First-principles data

formula & space group & method & elastic tensor component C$_{11}$ [GPa] & elastic tensor component C$_{12}$ [GPa] & elastic tensor component C$_{13}$ [GPa] & elastic tensor component C$_{22}$ [GPa] & elastic tensor component C$_{23}$ [GPa] & elastic tensor component C$_{33}$ [GPa] \\
\hline
C$_{10}$H$_{12}$I$_{4}$N$_{2}$Pb & #14 & r2SCAN+rVV10 & 19.7 & 11.3 & 11.0 & 24.0 & 15.6 & 23.4 \\